Computed values

r2SCAN with HSE06 band edges predicts that V_Ba in post-aragonite BaCO3 (at the chemical potential limit most favorable to the defect) has a defect formation energy E^f for a mid-gap Fermi level of -1.56 eV.

r2SCAN+rVV10 with HSE06 band edges predicts that V_Ba in Ba2HfSe2S2 (space group I4/mmm) (at the chemical potential limit most favorable to the defect) (remark: further charges may be stable) has a defect formation energy E^f for a mid-gap Fermi level of 1.64 eV.

r2SCAN with HSE06 band edges gives Ni_In in InSbO4 (space group P2_1/c) (at the chemical potential limit most favorable to the defect) a defect formation energy E^f for a mid-gap Fermi level of 1.25 eV.

r2SCAN with HSE06 band edges gives Ge_In in RuIn3 (space group P4_2/mnm) (4c site at fractional coordinates (0, 0.5, 0), growth optimized for forming this defect) (remark: further charges may be stable) a defect formation energy E^f for a mid-gap Fermi level of 0.18 eV.

r2SCAN with HSE06 band edges predicts that Ca_i in Ca5Ge3O11 (space group P-1) (at the chemical potential limit most favorable to the defect) (remark: further charges may be stable) has a defect formation energy E^f for a mid-gap Fermi level of 2.74 eV.

r2SCAN with HSE06 band edges gives Cl_O in 2H-CuScO2 (space group P6_3/mmc) (at the chemical potential limit most favorable to the defect) (remark: further charges may be stable) a defect formation energy E^f for a mid-gap Fermi level of 2.88 eV.

r2SCAN+rVV10 with HSE06 band edges gives C_As in LiBaAs (space group P-6m2) (at the chemical potential limit most favorable to the defect) a defect formation energy E^f for a mid-gap Fermi level of 2.90 eV.

r2SCAN with HSE06 band edges predicts that Li_Sr in rocksalt SrO (space group Fm-3m) (at the chemical potential limit most favorable to the defect) (remark: further charges may be stable) has a defect formation energy E^f for a mid-gap Fermi level of 0.49 eV.

r2SCAN with HSE06 band edges predicts that Be on Zn's site in ZnBe3Se4 (space group P-43m) (in the growth that favours it most) (remark: Its formation energy is below zero at every Fermi level, so either the crystal takes up this defect in bulk, or a competing phase that would limit it isn't listed) has a defect formation energy E^f for a mid-gap Fermi level of -0.17 eV.

r2SCAN with HSE06 band edges predicts that Se vacancy in Cu2HfTe2Se (space group C2/m) (in the growth that favours it most) (remark: further charges may be stable) has a defect formation energy E^f for a mid-gap Fermi level of 2.89 eV.

r2SCAN with HSE06 band edges predicts that Li_Sr in SrB2S4 (space group P2_1/c) (at the chemical potential limit most favorable to the defect) (remark: further charges may be stable) has a defect formation energy E^f for a mid-gap Fermi level of -0.27 eV.

r2SCAN+rVV10 with HSE06 band edges gives F_Te in CdZnTe2 (space group P3m1) (1a site at x = 0, y = 0, z = 0.38, growth conditions giving the lowest defect formation energy) a defect formation energy E^f for a mid-gap Fermi level of 1.71 eV.

r2SCAN with HSE06 band edges predicts that O vacancy in AgAlGe2O6 (space group C2/c) (site 8f at 0.12 0.11 0.69, in equilibrium with the phases into which the crystal would decompose) (remark: further charges may be stable) has a defect formation energy E^f for a mid-gap Fermi level of 2.86 eV.

r2SCAN with HSE06 band edges gives Si vacancy in 21R-SiC (space group R3m) (site 3a at 0 0 0.62, in the growth that favours it most) a defect formation energy E^f for a mid-gap Fermi level of 5.90 eV.

r2SCAN with HSE06 band edges gives H_i in Ca3BN3 (space group P4/mmm) (at the chemical potential limit most favorable to the defect) (remark: further charges may be stable) a defect formation energy E^f for a mid-gap Fermi level of 0.21 eV.

r2SCAN with HSE06 band edges gives Sn_Bi in Bi3TaO7 (space group P-1) (2i site at (0.27, 0.54, 0.87), under the growth conditions most favorable for the defect) a defect formation energy E^f for a mid-gap Fermi level of 1.43 eV.

r2SCAN with HSE06 band edges gives Li_i in ZnSO4 (space group Pnma) (at the chemical potential limit most favorable to the defect) (remark: further charges may be stable; By its imaginary polar vibration the perfect crystal would distort at 0 K, and these numbers are for the undistorted form) a defect formation energy E^f for a mid-gap Fermi level of 0.48 eV.

r2SCAN+rVV10 with HSE06 band edges gives La_Pb in galena (PbS) (at the chemical potential limit most favorable to the defect) (remark: further charges may be stable) a defect formation energy E^f for a mid-gap Fermi level of -0.08 eV.

r2SCAN with HSE06 band edges gives Ho on Ag's site in AgGaSiS4 (space group I-4) (in the growth that favours it most) a defect formation energy E^f for a mid-gap Fermi level of 2.13 eV.

r2SCAN+rVV10 with HSE06 band edges gives Ni_Li in orthorhombic LiInSe2 (at the chemical potential limit most favorable to the defect) (remark: further charges may be stable) a defect formation energy E^f for a mid-gap Fermi level of 0.51 eV.

r2SCAN+rVV10 with HSE06 band edges predicts that O on Se's site in 2H-MoSe2 (space group P63/mmc) (in the growth that favours it most) has a defect formation energy E^f for a mid-gap Fermi level of 0.61 eV.

r2SCAN with HSE06 band edges predicts that Sn on Bi's site in DyPdBi (space group F-43m) (in the growth that favours it most) (remark: Its formation energy is below zero at every Fermi level, so either the crystal takes up this defect in bulk, or a competing phase that would limit it isn't listed) has a defect formation energy E^f for a mid-gap Fermi level of -0.37 eV.

r2SCAN+rVV10 with HSE06 band edges gives Hf on La's site in rock-salt LaP (space group Fm-3m) (in the growth that favours it most) a defect formation energy E^f for a mid-gap Fermi level of 0.31 eV.

r2SCAN+rVV10 with HSE06 band edges predicts that V_S in Bi2GeS4 (space group R-3m) (6c site at fractional coordinates (0, 0, 0.13), growth optimized for forming this defect) (remark: further charges may be stable; By its imaginary polar vibration the perfect crystal would distort at 0 K, and these numbers are for the undistorted form) has a defect formation energy E^f for a mid-gap Fermi level of 0.17 eV.